First-principles data

With r²SCAN, we obtain for strontium thorate [R3c] a volume of the unit cell (hexagonal axes) of 520.5 Å³ and a number of atoms in the cell of 30. With r²SCAN, we obtain for LaAgSi [P63/mmc] a volume of the unit cell (Z = 2) of 142.0 Å³. Calculations on Pd2MgLu [Fm-3m] with GGA-PBEsol yield a volume of the unit cell (Z = 4) of 283.8 Å³. With GGA-PBEsol, we obtain for IrTi7Si8 [Pm] a volume of the unit cell of 229.1 Å³, a number of formula units Z of 1 and a volume per atom of 14.32 Å³. With r2SCAN+U, we obtain for Nb2CrMg2O8 [C2/c] a volume of the unit cell of 583.4 Å³ and a number of formula units Z of 4. With GGA-PBE, we obtain for Ti3B2N2 [R-3m] a volume of the unit cell (hexagonal axes) of 192.2 Å³ and a number of atoms in the cell of 21. With HSE, we obtain for PbCu2SrSb2 [P-3m1] a volume of the unit cell of 153.6 Å³ and a number of formula units Z of 1. Calculations on CdAuAgGeTe4 [I-4] with DFT-LDA yield a volume of the unit cell (Z = 2) of 478.0 Å³. With WC, we obtain for GaAl3As4 [Pmm2] a volume of the unit cell (8 atoms) of 183.7 Å³. With HISS+SOC, we obtain for InPt2Ca2 [Immm] a volume of the unit cell (Z = 2) of 226.2 Å³. Calculations on WIrO5 [Pm] with DFT-LDA yield a volume of the unit cell of 88.93 Å³, a number of atoms in the cell of 7 and a volume per atom of 12.70 Å³. Calculations on YKSeS [R3m] with r2SCAN+rVV10 yield a volume of the unit cell (hexagonal axes, 12 atoms) of 323.8 Å³ and a volume per atom of 26.98 Å³. Calculations on Hf3Ba2S8 [C2/m] with r2SCAN+rVV10 yield a volume of the unit cell of 699.1 Å³ and a number of formula units Z of 2. Calculations on Al2RuSi [C2/m] with r²SCAN yield a volume of the unit cell (Z = 24) of 1411 Å³. Calculations on Ga4PtCa [Cmcm] with r2SCAN+rVV10 yield a volume of the unit cell of 436.8 Å³, a number of atoms in the cell of 24 and a volume per atom of 18.20 Å³. With r2SCAN+D4, we obtain for Al2GaAs2Sb [Imm2] a volume of the unit cell of 294.7 Å³ and a number of atoms in the cell of 12. With r²SCAN, we obtain for Ga2AlSb3 [Cc] a volume of the unit cell of 697.9 Å³ and a number of formula units Z of 4. Calculations on Zn2PtBaGe [I4mm] with HSEsol yield a volume of the unit cell (10 atoms) of 206.8 Å³. Calculations on CoVTa [Amm2] with r²SCAN yield a volume of the unit cell of 330.7 Å³ and a number of formula units Z of 8. Calculations on copper(I) tetrabromoaluminate [P-42c] with r²SCAN yield a volume of the unit cell of 351.7 Å³ and a number of atoms in the cell of 12. Calculations on hcp nickel [P63/mmc] with GGA-PBEsol yield a volume of the unit cell (2 atoms) of 20.79 Å³. Calculations on MoW4Nb [P3m1] with rMS-RPBEl yield a volume of the unit cell (6 atoms) of 96.33 Å³. With r2SCAN+U, we obtain for PtCoO4 [Fdd2] a volume of the unit cell of 471.4 Å³, a number of formula units Z of 8 and a volume per atom of 9.820 Å³. Calculations on Ca8Al2Si [Immm] with r²SCAN yield a volume of the unit cell (Z = 2) of 675.4 Å³. With rev-vdW-DF2, we obtain for 1T-RhTe2 [P-3m1] a volume of the unit cell of 72.44 Å³, a number of formula units Z of 1 and a volume per atom of 24.15 Å³. Calculations on ZnHgCd2Te4 [R3m] with PET-MAD-S 1.6 (machine-learned potential) yield a volume of the unit cell (hexagonal axes) of 805.3 Å³ and a number of atoms in the cell of 24. With r²SCAN, we obtain for MgCaSrAsSb [Cmc21] a volume of the unit cell (20 atoms) of 592.2 Å³. Calculations on YSH [P63/mmc] with HSE yield a volume of the unit cell of 90.10 Å³ and a number of formula units Z of 2. Calculations on PdTiGe [P-6m2] with PET-OMat-S (machine-learned potential) yield a volume of the unit cell (Z = 1) of 46.89 Å³ and a volume per atom of 15.63 Å³. Calculations on double perovskite Cs2AgInBr6 [Fm-3m] with MACE-MPA-0 (machine-learned potential) yield a volume of the unit cell of 1422 Å³ and a number of atoms in the cell of 40. Calculations on AcMg3Cs2F12 [R-3m] with r²SCAN yield a volume of the unit cell (hexagonal axes) of 868.9 Å³ and a number of atoms in the cell of 54. Calculations on SnV2TcO8 [C2/m] with r2SCAN+U yield a volume of the unit cell of 256.8 Å³, a number of formula units Z of 2 and a volume per atom of 10.70 Å³.